Within r2SCAN, Ca3F7 in C2/m (remark: without LO-TO splitting) is found to have a highest phonon wavenumber at q = 0 (without LO–TO splitting) of 406 1/cm.
Within HSE06, a (011) slab of iron orthotantalate in P2/c, no. 13 (top layer O, then Fe, from the bulk band edges) is found to have an E_vac − E_CBM of 3.90 eV.
Within r2SCAN, Mg2Co3MnS8 in R-3m is found to have a compression modulus of 93 GPa.
Within r2SCAN, LaIr5 in P6/mmm, no. 191 is found to have a zz component of the La electric-field-gradient tensor in its principal axis system of 11.5 ×10²¹ V/m², an EFG asymmetry parameter η at the La site of 0.00, a magnitude of CQ(La) of 57.3 MHz and a highest pure quadrupole resonance frequency of lanthanum of 12.3 MHz.
LiCe2GaS5 in Cmc21 was studied in r2SCAN, where its μ_0M_s equals 0.12 T.
Within r2SCAN, Ba3Au4Ga2 in C2/m is found to have a calculated energy gap including spin-orbit interaction of 0.00 eV.
Within Boltzmann equation in r2SCAN, LaWN3 in R3c (temperature: 300) is found to have a lattice thermal conductivity (κxx + κyy + κzz)/3 at 300 K (r2SCAN, BTE) of 7.51 W/m·K, a lattice thermal conductivity along the least conductive direction at 300 K (BTE, r2SCAN) of 6.86 W/m·K, a max-to-min anisotropy ratio of the phonon thermal conductivity at 300 K from r²SCAN BTE calculations of 1.14, a mean fractional phonon linewidth at T = 300 K from r²SCAN Boltzmann transport calculations of 1.87 % and a fractional contribution of intermode tunnelling to κph at T = 300 K from the phonon Boltzmann equation in r2SCAN of 6.75 %.
Within r2SCAN + SOC, Hf2Co6B in P4/mmm is found to have a spin magnetisation of 0.33 T.
Within r2SCAN, Li2MnN in P6/mmm, no. 191 is found to have a D_calc of 3.07 g/cc, an E_compound − E_competing phases of 0 meV/atom, a cohesive energy of the solid of 3.30 eV per atom and a density of states at the Fermi level of 0.14 per eV per atom.
Within r2SCAN+rVV10, Pt3Sb4Te2 in P31m, no. 157 is found to have a modulus of elasticity in shear of 24 GPa and a Young's modulus of 63 GPa.
A (101) slab of double perovskite Sr2NiReO6 (top layer Ni, then O) was studied in r2SCAN, where its work function φ equals 3.20 eV.
Within r2SCAN, ZrNi15Ge4 in P4/mmm, no. 123 is found to have a number of electrons in occupied 4d states per Zr atom of 3.3, a centroid of the occupied Zr 4d PDOS (EF = 0) of -3.24 eV, a number of electrons in occupied 3d states per Ni atom of 8.9, a centroid of the occupied Ni 3d PDOS (EF = 0) of -1.99 eV, a number of electrons in occupied 4s states per Ge atom of 1.5 and a centroid of the occupied Ge 4s PDOS (EF = 0) of -9.82 eV.
BaSr2Mg2 in P4/mbm, no. 127 was studied in r2SCAN, where its nearest-neighbour bond length d(Sr–Mg) equals 3.55 Å and its distance between nearest barium atoms equals 3.97 Å.
In2Ti2O7 in C2/m was studied in r2SCAN, where its ratio of bulk to shear moduli (K/G) equals 3.11, its longitudinal speed of sound equals 6.49 km s⁻¹, its transverse acoustic velocity equals 3.08 km s⁻¹, its average elastic wave velocity vm equals 3.47 km s⁻¹, its Debye temperature (ΘD) equals 432 K and its minimal lattice thermal conductivity (k_min) equals 1.2 W/m·K.
Within r2SCAN, a neutral vacant Al site (Va(Al)) (2-fold site) in FeAl5 in I4/mcm, no. 140 (24 atoms/cell) is found to have a density of electronic states g(E) within roughly 0.4 eV on either side of the Fermi level of 0.446 states/eV per atom, a spin polarization around the Fermi energy of -20.13 %, a M_tot per cell of 5.072 Bohr magnetons and a maximum site-projected spin moment of 1.640 Bohr magnetons.
Within r2SCAN, Zr2Ni2Rh in P4/mbm, no. 127 is found to have a DOS(EF) of 0.83 per eV per atom.
Within G₀W₀@r2SCAN, with spin-orbit coupling where it matters, at 300 K, Sr3PbSe2S2 in P4/mmm, no. 123 (start: r²SCAN, carriers: holes) is found to have a valence-band density of states mass from G₀W₀ of 0.16 m_e.
Within r2SCAN+rVV10, K3CeNp2Te6 in C2/m, no. 12 is found to have an electron effective mass along a direction 4° from [100] of 19 m_e and an electron effective mass along the b axis of 39 m_e.
Within RPA, on RPBE's structures, a (11-20) slab of Ir2In3 in P-3m1, no. 164 is found to have a CO adsorption energy E_ads calculated within the random-phase approximation (RPA) of -1.84 eV.
Y6Al2O in Fm-3m, no. 225 was studied in r2SCAN, where its modulus of elasticity in shear equals 37 GPa and its Young's modulus equals 93 GPa.
F on O's site in delafossite CuGaO2 in R-3m (in the growth that favours it most) was studied in r2SCAN with HSE06 band edges, where its formation energy at the VBM for charge state +1 equals 0.27 eV, its formation energy at the VBM for charge state 0 equals 2.65 eV and its formation energy at the VBM for charge state -1 equals 5.66 eV.
Within r2SCAN, RbPaNpO6 in Imma, no. 74 is found to have a number of electrons in occupied 4p states per Rb atom of 6.0, an occupied Rb 4p band center relative to the valence band maximum of -10.21 eV, a number of electrons in occupied 6d states per Pa atom of 1.5, an occupied Pa 6d band center relative to the valence band maximum of -3.36 eV, a number of electrons in occupied 5f states per Pa atom of 1.5 and an occupied Pa 5f band center relative to the valence band maximum of -2.10 eV.
Within AMSET without the carriers' screening of phonons (r2SCAN's bands fitted to HSE06's, with spin-orbit coupling), MoSI in F-43m (temperature: 900, bands: hse06, carriers: electrons, doping: 19) is found to have a μn at 900 K from AMSET of 41 cm² V⁻¹ s⁻¹, an AMSET electron mobility along the second-best axis at 900 K of 41 cm² V⁻¹ s⁻¹, a fraction of electron scattering due to polar phonons in the pure crystal at 900 K of 66 %, an inverse electron lifetime due to polar phonons in the impurity-free crystal at 900 K of 32.1 per ps, an electron drift mobility μ computed using AMSET at a carrier density of 10¹⁹ cm⁻³ and 900 K of 27 cm² V⁻¹ s⁻¹ and an electrical conductivity at an electron concentration of 10¹⁹ cm⁻³ and 900 K (AMSET) of 43 S/cm.
Within r2SCAN, Sc4Cu2GaAl in R-3m is found to have a plasma frequency of 3.10 eV, a vF,rms of 3.41 ×10⁵ m/s, a product of electrical resistivity ρ and carrier mean free path λ of 18.6 ×10⁻¹⁶ Ω m², a minimum unscreened plasma frequency of 3.06 eV, a plasma frequency along the direction where it is highest of 3.12 eV and a figure of merit ρλ along the optimal transport axis of 18.4 ×10⁻¹⁶ Ω m².